Crystal & Symmetry & Case & Method & Remark & Result \\
\hline
tetragonal Ag$_2$PdF$_6$ & P4$_2$/mnm & free carriers (electrons) & HSE06+SOC & - & Seebeck coefficient at 300 K (doping 1e+18 per cm³) -649 μV/K; Seebeck coefficient at 300 K (doping 1e+19 per cm³) -451 μV/K; Seebeck coefficient at 300 K (doping 1e+20 per cm³) -252 μV/K; Seebeck coefficient at 300 K (doping 1e+21 per cm³) -65 μV/K \\
trigonal Sr$_2$CaBi$_2$ & P-3m1 & free carriers (electrons) & r²SCAN+SOC & The undoped crystal's own electrons and holes change the coefficient by 10 μV/K or more up to 10¹⁸ per cm³ at 600 K and up to 10¹⁹ at 900 K, and the second set's often at heavier doping and lower temperature too. Those values hang on the gap, and on giving electrons and holes the same relaxation time. r2SCAN usually makes a gap too narrow. HSE06 gives these bands a gap of 0.32 eV & Seebeck coefficient at 300 K (doping 1e+18 per cm³) -234 μV/K; Seebeck coefficient at 300 K (doping 1e+19 per cm³) -120 μV/K; Seebeck coefficient at 300 K (doping 1e+20 per cm³) -78 μV/K \\
monoclinic Sr$_2$YTaO$_6$ & P2$_1$/c & mobile holes (h⁺) & HSE06+SOC & The holes are so heavy that they may hop rather than move in bands, which the calculation assumes & Seebeck coefficient at 300 K (doping 1e+18 per cm³) 809 μV/K; Seebeck coefficient at 300 K (doping 1e+19 per cm³) 611 μV/K; Seebeck coefficient at 300 K (doping 1e+20 per cm³) 412 μV/K; Seebeck coefficient at 300 K (doping 1e+21 per cm³) 213 μV/K \\
trigonal CuI & P-3m1 & free carriers (electrons) & r²SCAN+SOC & - & Seebeck coefficient at 300 K (doping 1e+18 per cm³) -319 μV/K; Seebeck coefficient at 300 K (doping 1e+19 per cm³) -141 μV/K; Seebeck coefficient at 300 K (doping 1e+20 per cm³) -39 μV/K \\
Be2Sn2As3P & C2 & electrons & HSE06+SOC & - & Seebeck coefficient at 300 K (doping 1e+18 per cm³) -449 μV/K; Seebeck coefficient at 300 K (doping 1e+19 per cm³) -255 μV/K; Seebeck coefficient at 300 K (doping 1e+20 per cm³) -94 μV/K; Seebeck coefficient at 300 K (doping 1e+21 per cm³) -51 μV/K \\
tetragonal ordered Ba$_{0.5}$Sr$_{0.5}$AgSeF & P4mm & mobile holes (h⁺) & r²SCAN+SOC & - & Seebeck coefficient at 300 K (doping 1e+18 per cm³) 533 μV/K; Seebeck coefficient at 300 K (doping 1e+19 per cm³) 337 μV/K; Seebeck coefficient at 300 K (doping 1e+20 per cm³) 156 μV/K; Seebeck coefficient at 300 K (doping 1e+21 per cm³) 60 μV/K \\
orthorhombic GeSb$_2$Te$_4$ & Pbam & free carriers (electrons) & HSE06+SOC & - & Seebeck coefficient at 300 K (doping 1e+18 per cm³) -431 μV/K; Seebeck coefficient at 300 K (doping 1e+19 per cm³) -241 μV/K; Seebeck coefficient at 300 K (doping 1e+20 per cm³) -92 μV/K; Seebeck coefficient at 300 K (doping 1e+21 per cm³) -40 μV/K \\
monoclinic Bi$_2$SiO$_5$ & C2/c & free carriers (electrons) & HSE06+SOC & - & Seebeck coefficient at 300 K (doping 1e+18 per cm³) -592 μV/K; Seebeck coefficient at 300 K (doping 1e+19 per cm³) -394 μV/K; Seebeck coefficient at 300 K (doping 1e+20 per cm³) -205 μV/K; Seebeck coefficient at 300 K (doping 1e+21 per cm³) -54 μV/K \\
orthorhombic BaWO$_4$ & Cmcm & mobile holes (h⁺) & HSE06+SOC & - & Seebeck coefficient at 300 K (doping 1e+18 per cm³) 738 μV/K; Seebeck coefficient at 300 K (doping 1e+19 per cm³) 540 μV/K; Seebeck coefficient at 300 K (doping 1e+20 per cm³) 348 μV/K; Seebeck coefficient at 300 K (doping 1e+21 per cm³) 184 μV/K \\
rhombohedral KErO$_2$ & R-3m & mobile holes (h⁺) & HSE & - & Seebeck coefficient at 300 K (doping 1e+18 per cm³) 685 μV/K; Seebeck coefficient at 300 K (doping 1e+19 per cm³) 488 μV/K; Seebeck coefficient at 300 K (doping 1e+20 per cm³) 298 μV/K; Seebeck coefficient at 300 K (doping 1e+21 per cm³) 153 μV/K \\
zinc-blende MgSe & F-43m & electrons & HSE06+SOC & - & Seebeck coefficient at 300 K (doping 1e+18 per cm³) -293 μV/K; Seebeck coefficient at 300 K (doping 1e+19 per cm³) -120 μV/K; Seebeck coefficient at 300 K (doping 1e+20 per cm³) -31 μV/K \\
pyrochlore Tl$_2$Pt$_2$O$_7$ & - & mobile holes (h⁺) & r²SCAN+SOC & The undoped crystal's own electrons and holes change the coefficient by 10 μV/K or more up to 10¹⁹ per cm³ at 900 K, and the second set's often at heavier doping and lower temperature too. Those values hang on the gap, and on giving electrons and holes the same relaxation time. r2SCAN usually makes a gap too narrow. HSE06 gives these bands a gap of 1.70 eV & Seebeck coefficient at 300 K (doping 1e+18 per cm³) 538 μV/K; Seebeck coefficient at 300 K (doping 1e+19 per cm³) 342 μV/K; Seebeck coefficient at 300 K (doping 1e+20 per cm³) 160 μV/K; Seebeck coefficient at 300 K (doping 1e+21 per cm³) 52 μV/K \\
orthorhombic SiP & - & mobile holes (h⁺) & r²SCAN+SOC & - & Seebeck coefficient at 300 K (doping 1e+18 per cm³) 543 μV/K; Seebeck coefficient at 300 K (doping 1e+19 per cm³) 346 μV/K; Seebeck coefficient at 300 K (doping 1e+20 per cm³) 162 μV/K \\
orthorhombic K$_2$AgP & Cmcm & mobile holes (h⁺) & HSE06+SOC & - & Seebeck coefficient at 300 K (doping 1e+18 per cm³) 641 μV/K; Seebeck coefficient at 300 K (doping 1e+19 per cm³) 444 μV/K; Seebeck coefficient at 300 K (doping 1e+20 per cm³) 261 μV/K; Seebeck coefficient at 300 K (doping 1e+21 per cm³) 122 μV/K \\
monoclinic Sr$_4$Cu$_2$O$_7$ & P2$_1$/c & mobile holes (h⁺) & r²SCAN+SOC & The undoped crystal's own electrons and holes change the coefficient by 10 μV/K or more up to 10¹⁹ per cm³ at 900 K, and the second set's often at heavier doping and lower temperature too. Those values hang on the gap, and on giving electrons and holes the same relaxation time. r2SCAN usually makes a gap too narrow & Seebeck coefficient at 300 K (doping 1e+18 per cm³) 603 μV/K; Seebeck coefficient at 300 K (doping 1e+19 per cm³) 406 μV/K; Seebeck coefficient at 300 K (doping 1e+20 per cm³) 218 μV/K \\
tetragonal Ag$_2$MgSnS$_4$ & P-42m & free carriers (electrons) & r²SCAN+SOC & The undoped crystal's own electrons and holes change the coefficient by 10 μV/K or more up to 10¹⁸ per cm³ at 900 K, and the second set's often at heavier doping and lower temperature too. Those values hang on the gap, and on giving electrons and holes the same relaxation time. r2SCAN usually makes a gap too narrow. HSE06 gives these bands a gap of 1.58 eV & Seebeck coefficient at 300 K (doping 1e+18 per cm³) -307 μV/K; Seebeck coefficient at 300 K (doping 1e+19 per cm³) -144 μV/K; Seebeck coefficient at 300 K (doping 1e+20 per cm³) -60 μV/K \\
tetragonal BaMgPF & P4/nmm & mobile holes (h⁺) & r²SCAN+SOC & - & Seebeck coefficient at 300 K (doping 1e+18 per cm³) 642 μV/K; Seebeck coefficient at 300 K (doping 1e+19 per cm³) 444 μV/K; Seebeck coefficient at 300 K (doping 1e+20 per cm³) 253 μV/K; Seebeck coefficient at 300 K (doping 1e+21 per cm³) 84 μV/K \\
monoclinic Sr$_2$CaUO$_6$ & P2$_1$/c & free carriers (electrons) & r²SCAN+SOC & The electrons are so heavy that they may hop rather than move in bands, which the calculation assumes & Seebeck coefficient at 300 K (doping 1e+18 per cm³) -799 μV/K; Seebeck coefficient at 300 K (doping 1e+19 per cm³) -600 μV/K; Seebeck coefficient at 300 K (doping 1e+20 per cm³) -402 μV/K; Seebeck coefficient at 300 K (doping 1e+21 per cm³) -198 μV/K \\
orthorhombic Mg$_2$C$_3$ & Pnnm & mobile holes (h⁺) & HSE06+SOC & - & Seebeck coefficient at 300 K (doping 1e+18 per cm³) 604 μV/K; Seebeck coefficient at 300 K (doping 1e+19 per cm³) 406 μV/K; Seebeck coefficient at 300 K (doping 1e+20 per cm³) 212 μV/K; Seebeck coefficient at 300 K (doping 1e+21 per cm³) 65 μV/K \\
rhombohedral Ca$_3$WO$_6$ & R-3 & mobile holes (h⁺) & HSE06+SOC & The holes are so heavy that they may hop rather than move in bands, which the calculation assumes & Seebeck coefficient at 300 K (doping 1e+18 per cm³) 772 μV/K; Seebeck coefficient at 300 K (doping 1e+19 per cm³) 574 μV/K; Seebeck coefficient at 300 K (doping 1e+20 per cm³) 375 μV/K; Seebeck coefficient at 300 K (doping 1e+21 per cm³) 175 μV/K \\
Cd(BH4)2 & P42nm & holes & r²SCAN+SOC & - & Seebeck coefficient at 300 K (doping 1e+18 per cm³) 662 μV/K; Seebeck coefficient at 300 K (doping 1e+19 per cm³) 465 μV/K; Seebeck coefficient at 300 K (doping 1e+20 per cm³) 278 μV/K; Seebeck coefficient at 300 K (doping 1e+21 per cm³) 141 μV/K \\
orthorhombic CuIrSiS$_4$ & Imma & free carriers (electrons) & r²SCAN+SOC & - & Seebeck coefficient at 300 K (doping 1e+18 per cm³) -400 μV/K; Seebeck coefficient at 300 K (doping 1e+19 per cm³) -211 μV/K; Seebeck coefficient at 300 K (doping 1e+20 per cm³) -77 μV/K; Seebeck coefficient at 300 K (doping 1e+21 per cm³) -57 μV/K \\
orthorhombic Pd$_2$As & Cmc2$_1$ & mobile holes (h⁺) & r²SCAN+SOC & The undoped crystal's own electrons and holes change the coefficient by 10 μV/K or more up to 10²¹ per cm³ at 300 K, up to 10²¹ at 600 K and up to 10²¹ at 900 K, and the second set's often at heavier doping and lower temperature too. Those values, of which some even have their sign reversed, hang on the overlap, and on giving electrons and holes the same relaxation time. r2SCAN can close a real gap. HSE06 gives these bands no gap & Seebeck coefficient at 300 K (doping 1e+18 per cm³) -8 μV/K; Seebeck coefficient at 300 K (doping 1e+19 per cm³) -8 μV/K; Seebeck coefficient at 300 K (doping 1e+20 per cm³) -8 μV/K; Seebeck coefficient at 300 K (doping 1e+21 per cm³) -4 μV/K \\
rhombohedral BaSrNF & R3m & mobile holes (h⁺) & r²SCAN+SOC & The holes are so heavy that they may hop rather than move in bands, which the calculation assumes & Seebeck coefficient at 300 K (doping 1e+18 per cm³) 852 μV/K; Seebeck coefficient at 300 K (doping 1e+19 per cm³) 653 μV/K; Seebeck coefficient at 300 K (doping 1e+20 per cm³) 455 μV/K; Seebeck coefficient at 300 K (doping 1e+21 per cm³) 257 μV/K \\